DFT-r2SCAN predicts that MgMnHfS4 in Imma has a mean spins with what they induce (Mn) of 5 μB. a thermal average over PBEsol's bands (fitted to HSE06's, with spin-orbit coupling) predicts that AlZnSbTe in R3m has an electrons' conductivity mass on HSE06's bands of 0.155 mₑ. r²SCAN+rVV10 gives trigonal TiTe2(0001) on top of trigonal BaMg2Sb2(0001) a shortest distance across of 3.01 Å and an interface dipole of 0.549 eV. r²SCAN with HSE06 band edges predicts that a N dopant on an O site in Zn2SrO3 in Immm (Wyckoff position 4j (0.5, 0, 0.2), chemical potential limit giving the lowest defect formation energy) has a formation energy with Fermi level at valence band top (charge +2) of 1.94 eV, a formation energy with Fermi level at valence band top (charge +1) of 1.76 eV, a formation energy with Fermi level at valence band top (charge 0) of 2.41 eV and a formation energy with Fermi level at valence band top (charge -1) of 3.68 eV. r²SCAN+rVV10 gives Mg3Ga2Se6 in R3 (at 600 K) a frequency below which heat is carried in 100 nm grains (50%) of 40 cm-1 and a frequency below which heat is carried in 100 nm grains (90%) of 104 cm-1. DFT-r2SCAN gives ScZr2FeCu2Al3 in Amm2 a shear modulus of 57.1 GPa, a Young's modulus of 147 GPa, a Poisson ratio of 0.29, a density of 5.48 g/cm³, a hydrostatic bulk modulus of 117 GPa and a universal anisotropy index of 0.52. DFT-r2SCAN gives SnAl2BeN4 in I-42m a volume of 10.7 Å³/atom. DFT-r2SCAN gives Ru4PrB4 in I41/acd a resistivity times mean free path along worst axis of 35.4 ×10⁻¹⁶ Ω m².